{"formula": "V6FeGa", "sg": "Pm-3", "xc": "DFT-r2SCAN", "mean field temperature [K]": 316, "Curie Weiss temperature [K]": -723, "magnon bandwidth [meV]": 195}
{"formula": "C7H5NO5Pb", "sg": "P21/c", "xc": "r2SCAN+rVV10", "bulk modulus [GPa]": 31}
{"formula": "BaSnS3", "sg": "Pnma", "xc": "r2SCAN + spin-orbit coupling", "remark": "The undoped crystal's own electrons and holes change the coefficient by 10 μV/K or more up to 10¹⁸ per cm³ at 900 K, and the second set's often at heavier doping and lower temperature too. Those values hang on the gap, and on giving electrons and holes the same relaxation time. r2SCAN usually makes a gap too narrow", "undoped Seebeck coefficient with scattering by density of states (600 K) [μV/K]": -640, "undoped Seebeck coefficient with scattering by density of states (900 K) [μV/K]": -468}
{"formula": "CaRhIn(001)", "sg": "Pnma", "case": "top layer Ca, then Rh", "xc": "DFT-r2SCAN", "surface energy [J/m²]": 1.11}
{"formula": "BaMnF4 (barium manganese fluoride)", "sg": "Cmc21", "xc": "PBE0", "calculated least direct gap [eV]": 6.01}
{"formula": "KTlZnBr4", "sg": "P21/m", "xc": "r2SCAN shifted to the HSE06 gap + spin-orbit coupling", "onset of direct absorption at 1 per μm [eV]": 4.51, "calculated onset above band gap [eV]": 0.03, "onset of direct absorption at 10 per μm [eV]": 4.63, "direct absorption at 589 nm [per μm]": 0.00, "efficiency of an ideal solar cell 0.5 μm thick by direct absorption [%]": 0.0}
{"formula": "CuAl7", "sg": "Pmmm", "xc": "DFT (LDA)", "remark": "doubtful", "density of states within about 0.2 eV of the Fermi level [states/eV per atom]": 0.374}
{"formula": "BaGeTeO6", "sg": "P-31c", "case": "holes", "xc": "r2SCAN + spin-orbit coupling", "remark": "The holes are so heavy that they may hop rather than move in bands, which the calculation assumes", "highest power factor over relaxation time (300 K) [×10¹⁰ W/(m K² s)]": 16, "highest power factor over relaxation time (600 K) [×10¹⁰ W/(m K² s)]": 16, "highest power factor over relaxation time (900 K) [×10¹⁰ W/(m K² s)]": 15}
{"formula": "AgMgGaSe3", "sg": "Cm", "xc": "HSE06 + spin-orbit coupling", "undoped Seebeck coefficient (900 K) [μV/K]": -442}
{"formula": "Sc5Mg2Rh2Ag", "sg": "P4/mbm", "xc": "DFT-r2SCAN", "unscreened plasma energy of free electrons [eV]": 2.59, "least unscreened plasma energy over polarisations [eV]": 2.07, "lowest plasmon [eV]": 11.87, "plasmonic quality −ε1/ε2 at 633 nm": 0.28, "sunlight absorbed by an opaque piece [%]": 41, "daylight through a 10 nm film [%]": 34}
{"formula": "BaAl2TiO6", "sg": "C2/c", "xc": "DFT-r2SCAN", "calculated least direct gap [eV]": 4.64}
{"formula": "Ba2PtZn2", "sg": "C2/m", "xc": "DFT-r2SCAN", "interband ε2 (3 eV)": 6.2, "interband ε2 (5 eV)": 3.1}
{"formula": "C15H16O3S", "sg": "Pc", "xc": "r2SCAN+rVV10", "energy above hull [meV/atom]": 208, "cohesive energy [eV/atom]": 4.86, "density [g/cm³]": 1.47}
{"formula": "magnesiocoulsonite (MgV2O4)", "xc": "PET-OMat-S (machine-learned potential)", "remark": "not the ground state", "longitudinal speed of sound in a polycrystal [km/s]": 7.633, "transverse speed of sound in a polycrystal [km/s]": 3.680, "elastic Debye temperature [K]": 549.3}
{"formula": "La3Cu4Al2", "sg": "C2/m", "xc": "DFT-r2SCAN", "shear modulus [GPa]": 24.9, "Young's modulus [GPa]": 66.6, "Poisson ratio": 0.34, "density [g/cm³]": 6.27, "hydrostatic bulk modulus [GPa]": 68.5, "universal anisotropy index": 0.73}
{"formula": "V3Cr3Mn2", "sg": "Pmmm", "xc": "DFT-r2SCAN", "magnetisation [T]": 0.086, "spin polarisation at Fermi level [%]": -48}
{"formula": "AlxGa1−xSb (x = 0.4375)–AlSb heterointerface, coherently strained to (001)-oriented InAs", "xc": "HSE06 + spin-orbit coupling", "electron barrier from the first layer into the second [eV]": 0.048, "hole barrier from the first layer into the second [eV]": 0.258, "calculated first layer's gap [eV]": 1.113, "calculated second layer's gap [eV]": 1.419}
{"formula": "LiCo2S4(100)", "sg": "Fd-3m", "xc": "RPBE", "adsorption energy of H by RPBE [eV]": -0.47}
{"formula": "Al(111) on top of BaF2(110)", "xc": "r2SCAN+rVV10", "remark": "this method failed a lab check: a work of adhesion's change between two substrates", "work of separation [J/m²]": 0.45, "work of adhesion (at most twice the metal's surface energy) [J/m²]": 0.45, "contact angle [degrees]": 124}
{"formula": "CrB-type YGe", "sg": "Cmcm", "xc": "DFT-r2SCAN", "width of the hyperbolic range of photon energy [eV]": 0.46, "chroma C*": 5, "lightness L*": 70, "redness a*": -2, "yellowness b*": -4, "least plasma energy over polarisations [eV]": 1.99}
{"formula": "Hf2MnCo", "sg": "P4/mmm", "xc": "DFT-r2SCAN", "energy of formation [eV per atom]": -0.18}
{"formula": "Ruddlesden-Popper strontium orthotitanate", "case": "N incorporated on the O sublattice (N_O), 4c position, (x, y, z) = (0, 0.5, 0), growth chemical potentials minimizing the defect's E_form", "xc": "r2SCAN with HSE06 band edges", "remark": "further charges may be stable", "formation energy with Fermi level at valence band top (charge +3) [eV]": -2.11, "formation energy with Fermi level at valence band top (charge +2) [eV]": -0.96, "formation energy with Fermi level at valence band top (charge +1) [eV]": 0.55, "formation energy with Fermi level at valence band top (charge 0) [eV]": 1.87, "formation energy with Fermi level at valence band top (charge -1) [eV]": 3.51}
{"formula": "InGeGaTe3", "sg": "P3m1", "case": "neutral Te self-interstitial (Te_i), relative to the pure elements, supercell of 24 atoms", "xc": "DFT-HSE06", "remark": "doubtful: it includes the strain energy of another functional's geometry", "defect formation energy [eV]": 3.17}
{"formula": "amorphous Si:H (21 at.% H, ρ = 2.191 g/cm³)", "xc": "r2SCAN+rVV10", "remark": "a learned potential made the glass", "harmonic heat capacity (100 K) [J/(g K)]": 0.307, "harmonic heat capacity (150 K) [J/(g K)]": 0.478, "harmonic heat capacity (200 K) [J/(g K)]": 0.616, "harmonic heat capacity (250 K) [J/(g K)]": 0.717, "harmonic heat capacity (300 K) [J/(g K)]": 0.790, "harmonic heat capacity (400 K) [J/(g K)]": 0.882}
{"formula": "YScRuSi2", "sg": "I-4m2", "case": "99Ru Mössbauer spectrum", "xc": "DFT-r2SCAN", "isomer shift against Ru metal (Ru) [mm/s]": -0.33, "quadrupole coupling (Ru) [mm/s]": -0.07, "field gradient Vzz (Ru) [×10²¹ V/m²]": -0.92, "field gradient's asymmetry (Ru)": 0.00}
{"formula": "CdZn2S3", "sg": "I-4m2", "case": "+3% (001) biaxial strain", "xc": "DFT-PBEsol", "lowest optical phonon at the zone centre (negative if imaginary) [cm⁻¹]": 64.00, "mean lattice thermal conductivity at 300 K [W/(m K)]": 12.40, "lattice thermal conductivity across the c axis at 300 K [W/(m K)]": 13.60, "mean lattice thermal conductivity at 300 K with a single isotope of each element [W/(m K)]": 13.17}
{"formula": "CuZrTiO5", "sg": "P212121", "case": "300 K", "xc": "DFT-r2SCAN", "frequency below which heat is carried in 100 nm grains (50%) [cm-1]": 77, "frequency below which heat is carried in 100 nm grains (90%) [cm-1]": 323}
{"formula": "Hg3Zn2Se2Te3", "sg": "Imm2", "xc": "DFT (LDA)", "volume [Å³ per atom]": 28.7}
{"formula": "amorphous SnO2", "case": "N incorporated on the O site (N_O), ⟨…⟩ over sites", "xc": "DFT-HSE06", "remark": "this method missed its lab check; a learned potential made the glass; often inside a band", "vertical level above valence band (charge 0 to -1) [eV]": 2.86, "vertical level below conduction band (charge 0 to -1) [eV]": -0.55}
{"formula": "1L-MoTeS/1L-HfSeS", "xc": "r2SCAN+rVV10 with HSE06 band edges", "electron barrier from the lower sheet into the upper [eV]": -0.017}
{"formula": "CuMnTe2", "sg": "P-4m2", "case": "Cd incorporated on the Mn sublattice (Cd_Mn), dopant: Cd, 25%", "xc": "DFT (LDA)", "density of states within about 0.4 eV of the Fermi level [states/eV per atom]": 0.550, "spin polarisation near the Fermi level [%]": 40.54, "largest spin moment on one atom [μB]": 3.895}
{"formula": "Ag2Au3Sb", "sg": "Cmmm", "xc": "DFT-r2SCAN", "states at the Fermi level per eV per atom of its element (Ag 4d)": 0.047, "states at the Fermi level per eV per atom of its element (Au 5d)": 0.079, "states at the Fermi level per eV per atom of its element (Sb 5s)": 0.045, "states at the Fermi level per eV per atom of its element (Sb 5p)": 0.54}